DFT results

1. Sc-Mg-Ag compound ScMg$_4$Ag$_5$ (P4/mmm, no. 123): r2SCAN meta-GGA unit cell volume 184.4 Å³, number of formula units Z 1
2. LaY$_2$Co$_2$B$_2$O$_3$ (I4/mmm, no. 139): DFT (PBEsol) unit cell volume (20 atoms) 245.2 Å³
3. Ge$_3$Sc$_2$Se$_3$Te$_3$ (R3m, no. 160): rev-vdW-DF2 unit cell volume (hexagonal axes, Z = 3) 861.2 Å³
4. Tb-Ni-Sn compound Tb$_2$Ni$_2$Sn (P4/mbm, no. 127): r2SCAN meta-GGA unit cell volume 197.3 Å³, number of atoms in the cell 10, volume per atom 19.73 Å³
5. ordered Ga$_{0.5}$Al$_{0.5}$N (P3m1, no. 156): PET-OMat-S (machine-learned potential) unit cell volume 44.74 Å³, number of atoms in the cell 4
6. antimony telluride (Sb$_2$Te$_3$) (Fdd2, no. 43): r2SCAN meta-GGA unit cell volume 1417 Å³, number of atoms in the cell 40, volume per atom 35.42 Å³
7. MoW2 (Immm): DFT (PBEsol) unit cell volume (Z = 2) 95.65 Å³
8. NaLi2AlP2 (I-42d): r²SCANh unit cell volume 430.8 Å³, number of formula units Z 4
9. Pd4GeSi (P4/mmm): HSE06 hybrid DFT unit cell volume (6 atoms) 94.95 Å³, volume per atom 15.82 Å³
10. ordered Ba$_{0.5}$Sr$_{0.5}$Bi$_3$ (P4/mmm, no. 123): DFT (PBE) unit cell volume (8 atoms) 275.4 Å³
11. YScN$_2$ (yttrium scandium nitride) (C2/m, no. 12): PET-MAD-S 1.6 (machine-learned potential) unit cell volume (24 atoms) 313.5 Å³
12. AlB$_7$N$_8$ (Imm2, no. 44): DFT-LDA unit cell volume 294.9 Å³, number of atoms in the cell 32, volume per atom 9.215 Å³